DFT results

NaPbClF2 (space group Cmcm)
functional: r²SCAN with spin–orbit coupling
spin-splitting energy ΔE (VB): 0.00 meV
linear-in-k valence-band spin-splitting parameter: 0.00 eV Å
spin splitting of the conduction band: 0.00 meV
conduction-band spin-splitting constant α: 0.00 eV Å

C18H13N5 (space group P-1, no. 2)
functional: r²SCAN with spin–orbit coupling
spin-splitting energy ΔE (VB): 0.00 meV
linear-in-k valence-band spin-splitting parameter: 0.00 eV Å
spin splitting of the conduction band: 0.00 meV
conduction-band spin-splitting constant α: 0.00 eV Å

KNaCuCl3 (space group Cmcm)
functional: r²SCAN with spin–orbit coupling
spin-splitting energy ΔE (VB): 0.00 meV
linear-in-k valence-band spin-splitting parameter: 0.00 eV Å
spin splitting of the conduction band: 0.00 meV
conduction-band spin-splitting constant α: 0.00 eV Å

ZnSnSi2O6 (space group C2/c, no. 15)
functional: r²SCAN with spin–orbit coupling
spin-splitting energy ΔE (VB): 0.00 meV
linear-in-k valence-band spin-splitting parameter: 0.00 eV Å
spin splitting of the conduction band: 0.00 meV
conduction-band spin-splitting constant α: 0.00 eV Å

Rb2Cd2Po2S (space group C2/m, no. 12)
functional: r²SCAN with spin–orbit coupling
spin-splitting energy ΔE (VB): 0.00 meV
linear-in-k valence-band spin-splitting parameter: 0.00 eV Å
spin splitting of the conduction band: 0.00 meV
conduction-band spin-splitting constant α: 0.00 eV Å

CuGa5S8 (space group C2, no. 5)
functional: r²SCAN with spin–orbit coupling
spin-splitting energy ΔE (VB): 0.00 meV
linear-in-k valence-band spin-splitting parameter: 0.05 eV Å
spin splitting of the conduction band: 0.00 meV

C12H10N4O6 (space group C2/c)
functional: r²SCAN with spin–orbit coupling
spin-splitting energy ΔE (VB): 0.00 meV
linear-in-k valence-band spin-splitting parameter: 0.00 eV Å
spin splitting of the conduction band: 0.00 meV
conduction-band spin-splitting constant α: 0.00 eV Å

PdPBr3 (space group C2/m, no. 12)
functional: r²SCAN with spin–orbit coupling
spin-splitting energy ΔE (VB): 0.00 meV
linear-in-k valence-band spin-splitting parameter: 0.00 eV Å
spin splitting of the conduction band: 0.00 meV
conduction-band spin-splitting constant α: 0.00 eV Å

Ba2CeS4 (space group Pbam, no. 55)
functional: r²SCAN with spin–orbit coupling
spin-splitting energy ΔE (VB): 0.00 meV
linear-in-k valence-band spin-splitting parameter: 0.00 eV Å
spin splitting of the conduction band: 0.00 meV
conduction-band spin-splitting constant α: 0.00 eV Å

NaCd2GaS4 (space group I-42m, no. 121)
functional: r²SCAN with spin–orbit coupling
spin-splitting energy ΔE (VB): 0.00 meV
spin splitting of the conduction band: 0.00 meV

CsCu2F7 (space group C2/c)
functional: r²SCAN with spin–orbit coupling
spin-splitting energy ΔE (VB): 0.00 meV
linear-in-k valence-band spin-splitting parameter: 0.00 eV Å
spin splitting of the conduction band: 0.00 meV
conduction-band spin-splitting constant α: 0.00 eV Å

CaY2Se2S2 (space group P2/m, no. 10)
functional: r²SCAN with spin–orbit coupling
spin-splitting energy ΔE (VB): 0.00 meV
linear-in-k valence-band spin-splitting parameter: 0.00 eV Å
spin splitting of the conduction band: 0.00 meV
conduction-band spin-splitting constant α: 0.00 eV Å

Mg2(Se2O5)(SeO3) (space group P-1, no. 2)
functional: r²SCAN with spin–orbit coupling
spin-splitting energy ΔE (VB): 0.00 meV
linear-in-k valence-band spin-splitting parameter: 0.00 eV Å
spin splitting of the conduction band: 0.00 meV
conduction-band spin-splitting constant α: 0.00 eV Å

LiAgHfCl6 (space group P-31c, no. 163)
functional: r²SCAN with spin–orbit coupling
spin-splitting energy ΔE (VB): 0.00 meV
linear-in-k valence-band spin-splitting parameter: 0.00 eV Å
spin splitting of the conduction band: 0.00 meV
conduction-band spin-splitting constant α: 0.00 eV Å

NaBrF4 (space group I4/mcm)
functional: r²SCAN with spin–orbit coupling
spin-splitting energy ΔE (VB): 0.00 meV
linear-in-k valence-band spin-splitting parameter: 0.00 eV Å
spin splitting of the conduction band: 0.00 meV
conduction-band spin-splitting constant α: 0.00 eV Å

Rb2BiMoO4(PO4) (space group Ibca, no. 73)
functional: r²SCAN with spin–orbit coupling
spin-splitting energy ΔE (VB): 0.00 meV
linear-in-k valence-band spin-splitting parameter: 0.00 eV Å
spin splitting of the conduction band: 0.00 meV
conduction-band spin-splitting constant α: 0.00 eV Å

Pt(NH3)4Cl2 (space group I4/mmm)
functional: r²SCAN with spin–orbit coupling
spin-splitting energy ΔE (VB): 0.00 meV
linear-in-k valence-band spin-splitting parameter: 0.00 eV Å
spin splitting of the conduction band: 0.00 meV
conduction-band spin-splitting constant α: 0.00 eV Å

Sr2Ca2Bi2S (space group I4/mmm)
functional: r²SCAN with spin–orbit coupling
spin-splitting energy ΔE (VB): 0.00 meV
linear-in-k valence-band spin-splitting parameter: 0.00 eV Å
spin splitting of the conduction band: 0.00 meV
conduction-band spin-splitting constant α: 0.00 eV Å

rhombohedral PbNb2O6 (space group R3m, no. 160)
functional: r²SCAN with spin–orbit coupling
spin-splitting energy ΔE (VB): 0.00 meV
spin splitting of the conduction band: 52 meV

LiCdScF6 (space group P-31c, no. 163)
functional: r²SCAN with spin–orbit coupling
spin-splitting energy ΔE (VB): 0.00 meV
linear-in-k valence-band spin-splitting parameter: 0.00 eV Å
spin splitting of the conduction band: 0.00 meV
conduction-band spin-splitting constant α: 0.00 eV Å

C13H12BrCl2NO5 (space group P-1, no. 2)
functional: r²SCAN with spin–orbit coupling
spin-splitting energy ΔE (VB): 0.00 meV
linear-in-k valence-band spin-splitting parameter: 0.00 eV Å
spin splitting of the conduction band: 0.00 meV
conduction-band spin-splitting constant α: 0.00 eV Å

tetragonal inverse spinel Zn2GeO4
functional: r²SCAN with spin–orbit coupling
spin-splitting energy ΔE (VB): 1 meV
spin splitting of the conduction band: 0.00 meV

C17H12F4O (space group P-1, no. 2)
functional: r²SCAN with spin–orbit coupling
spin-splitting energy ΔE (VB): 0.00 meV
linear-in-k valence-band spin-splitting parameter: 0.00 eV Å
spin splitting of the conduction band: 0.00 meV
conduction-band spin-splitting constant α: 0.00 eV Å

RhIrCl6 (space group C2, no. 5)
functional: r²SCAN with spin–orbit coupling
spin-splitting energy ΔE (VB): 120 meV
spin splitting of the conduction band: 14 meV
conduction-band spin-splitting constant α: 0.08 eV Å